- amorphous Zr87Y13 oxide: r²SCAN+rVV10 (remark: a learned potential made the glass) amorphous limit of thermal conductivity (Cahill–Pohl) at 300 K 1.1 W/m-K, Cahill–Pohl κ_min(T → ∞) 1.3 W/m-K, speed of sound (longitudinal) 5.93 km s⁻¹, v_T 3.08 km s⁻¹
- amorphous Sn28Ga27In27Zn18 oxide: r²SCAN+rVV10 (remark: a learned potential made the glass) amorphous limit of thermal conductivity (Cahill–Pohl) at 300 K 0.94 W/m-K, Cahill–Pohl κ_min(T → ∞) 1.1 W/m-K, speed of sound (longitudinal) 5.07 km s⁻¹, v_T 2.56 km s⁻¹